{"formula": "YWN3", "sg": "Ama2", "xc": "PET-OMat-S+D3(BJ) (machine-learned potential)", "cell volume (Z = 4) [Å³]": 293.8}
{"formula": "trigonal Cd2AsBr", "sg": "P3m1", "xc": "PBE+D3(BJ)", "cell volume (12 atoms) [Å³]": 371.2, "volume per atom [Å³]": 30.93}
{"formula": "wolframite-type TaScO4", "sg": "P2/c", "xc": "DFT-PBEsol", "cell volume [Å³]": 138.5, "number of formula units Z": 2, "volume per atom [Å³]": 11.54}
{"formula": "monoclinic SnPbAg2Se4", "sg": "C2", "xc": "DFT-PBE", "cell volume [Å³]": 502.7, "number of formula units Z": 2, "volume per atom [Å³]": 31.42}